DFT results

rock-salt ScSb (Fm-3m)
functional: r2SCAN+rVV10
mass per unit volume: 5.50 g/cc
E_hull (compound itself excluded from the hull): -199 meV atom⁻¹
cohesive energy: 4.64 eV atom⁻¹
electronic density of states at the Fermi level N(EF): 0.15 per eV per atom
measured: cohesive energy 774 kJ/mol, or 4.01 eV per atom (heats of formation)

magnesium zinc sulfide MgZn3S4 (P-43m), -3% biaxial strain parallel to (001)
functional: r²SCAN
mass per unit volume: 3.659 g/cc
average distance from each atom to its closest neighbor: 2.334 Å
minimum first-shell distance around S: 2.324 Å
longest S–X distance (X = first-shell neighbor): 2.400 Å
relative change in the (001) interplanar spacing: 3.669 %

gallium hafnium nitride GaHf3N2 (R3m)
functional: r²SCAN
mass per unit volume: 12.31 g/cc
E_hull (compound itself excluded from the hull): 168 meV atom⁻¹
cohesive energy: 6.56 eV atom⁻¹
electronic density of states at the Fermi level N(EF): 0.38 per eV per atom

YMoSbO7 (P21/c)
functional: r2SCAN+rVV10
mass per unit volume: 5.62 g/cc
E_hull (compound itself excluded from the hull): 29 meV atom⁻¹
cohesive energy: 5.74 eV atom⁻¹